- B1 AlN: PBEsol volume of the conventional unit cell (Z = 4) 66.17 Å³
- Ta₃W₂Ir intermetallic (No. 123): r2SCAN volume of the conventional unit cell (Z = 1) 99.66 Å³, volume per atom 16.61 Å³
- copper nickel oxide (CuNi₂O₃) (No. 139): MACE-MPA-0 (machine-learned potential) volume of the unit cell 114.3 Å³, number of formula units Z 2
- CuSiO₃ (No. 161): mBEEF volume of the conventional unit cell (hexagonal axes) 252.0 Å³, number of atoms in the cell 30, volume per atom 8.401 Å³
- Mg₁₀TlGa intermetallic (No. 5): SevenNet-l3i5 (machine-learned potential) conventional cell volume 539.0 Å³, number of atoms in the cell 24, volume per atom 22.46 Å³
- RhCu₂Al intermetallic (No. 216): MACE-MPA-0 (machine-learned potential) volume of the unit cell 206.7 Å³, number of atoms in the cell 16
- PtCu₁₅ intermetallic (No. 187): r2SCAN conventional cell volume 188.3 Å³, number of atoms in the cell 16
- half-Heusler LiMgBi: r2SCAN unit cell volume 309.1 Å³, number of formula units Z 4
- AuAg4Sb (P2/m): N12 unit cell volume 109.2 Å³, number of formula units Z 1
- cesium lutetium chloride (CsLuCl₄) (No. 88): PBE unit-cell volume 936.2 Å³, number of formula units Z 4
- Ba₂Hg₃Sn intermetallic (No. 8): r²SCAN+rVV10 cell volume 371.2 Å³, number of formula units Z 2, volume per atom 30.93 Å³
- bismuth nickel hafnium oxide (Bi₂NiHfO₆) (No. 7): r²SCAN+U+rVV10 unit cell volume (Z = 4) 523.6 Å³
- Tl₂In₃P₃S₃ (No. 6): PBEsol+D3 unit cell volume (11 atoms) 283.8 Å³, volume per atom 25.80 Å³
- Cd₆Zn₂Se₅Te₃ (No. 156): PBEsol conventional cell volume 462.2 Å³, number of formula units Z 1
- CsClF₂ (No. 58): PET-MAD-S 1.6 (machine-learned potential) cell volume V 210.2 Å³, number of formula units Z 2, volume per atom 26.27 Å³
- MoCl3 (R-3c): PBE0 (remark: not the ground state) unit cell volume (hexagonal axes) 549.9 Å³, number of atoms in the cell 24, volume per atom 22.91 Å³